Simulation summary

tetragonal MgFeF6 [I4/mmm, No. 139] by r²SCAN+U => cell volume 221.9 Å³, number of atoms in the cell 16
hexagonal Hf5Al3C [P6_3/mcm, No. 193] by DFT-r2SCAN => cell volume 324.2 Å³, number of formula units Z 2, volume per atom 18.01 Å³
hexagonal LaNi4Cd [P6_3mc, No. 186] by DFT-r2SCAN => cell volume 182.5 Å³, number of formula units Z 2
orthorhombic BaCaSnBi [Pmmm, No. 47] by r²SCAN+SOC => cell volume (4 atoms) 136.6 Å³
Kr [Fm-3m] by rVV10 => cell volume 168.3 Å³, number of atoms in the cell 4
Pb2Si6CGe7 [P3m1] by DFT-PBEsol => cell volume 349.5 Å³, number of formula units Z 1, volume per atom 21.85 Å³
orthorhombic BaMg2S3 [Immm, No. 71] by DFT-HSE06 => cell volume 275.6 Å³, number of atoms in the cell 12
davemaoite (calcium metasilicate) [Pm-3m, No. 221] by DFT-r2SCAN => cell volume (5 atoms) 45.53 Å³
Mg2SeTe [P4/mmm] by DFT-PBEsol => cell volume 92.51 Å³, number of formula units Z 1
Ca3Y2Te6 [C2/m] by r²SCAN+rVV10 => cell volume (22 atoms) 733.3 Å³
high-pressure hexagonal lithium carbonate by PBE0 => cell volume (12 atoms) 96.96 Å³
C14 NbMn2 by BLYP => cell volume (Z = 4) 165.1 Å³
KMgHgCl5 [C2/c] by r²SCAN+rVV10 => cell volume 849.3 Å³, number of formula units Z 4
Li2Ta3N5 [C2/m] by DFT-PBEsol => cell volume 391.3 Å³, number of atoms in the cell 40
tetragonal BaSnO2Cl2 [P4mm, No. 99] by MACE-MPA-0 (machine-learned potential) => cell volume 131.2 Å³, number of formula units Z 1, volume per atom 21.87 Å³
MgTiPt6 [P4/mmm] by DFT-r2SCAN => cell volume (8 atoms) 120.7 Å³, volume per atom 15.09 Å³
monoclinic Sn4Si3C [Pm, No. 6] by DFT (LDA) => cell volume 168.0 Å³, number of formula units Z 1
trigonal SrCd3Au4 [P3m1, No. 156] by HISS => cell volume (Z = 1) 184.5 Å³
cubic LiCu3TiTe4 [P-43m, No. 215] by DFT-PBEsol => cell volume (9 atoms) 218.2 Å³, volume per atom 24.25 Å³
tetragonal Co2Ti9N2I5 [P-4m2, No. 115] by DFT-r2SCAN => cell volume 875.9 Å³, number of formula units Z 2
monoclinic CaCuO2 [C2/m, No. 12] by DFT-r2SCAN => cell volume (Z = 2) 97.52 Å³
monoclinic Tl2Cu2ZrSe4 [C2/m, No. 12] by DFT-r2SCAN => cell volume (Z = 2) 425.6 Å³, volume per atom 23.64 Å³
hexagonal MoTe2 (molybdenum ditelluride) [P6_3/mmc, No. 194] by HSE06+D3 => cell volume (6 atoms) 137.6 Å³
monoclinic CoAs2 (cobalt diarsenide) [P2_1/c, No. 14] by DFT-r2SCAN => cell volume 184.0 Å³, number of formula units Z 4
beta-quartz germanium dioxide by DFT-PBE => cell volume 151.5 Å³, number of atoms in the cell 9
trigonal HgZn3S2Se2 [P3m1, No. 156] by vdW-DF2 => cell volume 198.6 Å³, number of formula units Z 1
orthorhombic Li2B3O4N [Cmc2_1, No. 36] by r²SCANh => cell volume (40 atoms) 265.6 Å³, volume per atom 6.640 Å³
Cd5STe4 [Cm] by DFT-r2SCAN => cell volume 660.3 Å³, number of atoms in the cell 20
trigonal ZnPbPAs [P3m1, No. 156] by MACE-MPA-0 (machine-learned potential) => cell volume 105.2 Å³, number of atoms in the cell 4
tetragonal FeCoIn [I4mm, No. 107] by DFT-PBEsol => cell volume 82.82 Å³, number of formula units Z 2
monoclinic La2Ru2Si2B [C2/m, No. 12] by DFT-r2SCAN => cell volume (14 atoms) 275.0 Å³, volume per atom 19.64 Å³
Cs3Rb3Bi2 [P3m1] by PET-OMAD-S (machine-learned potential) => cell volume (8 atoms) 420.2 Å³, volume per atom 52.52 Å³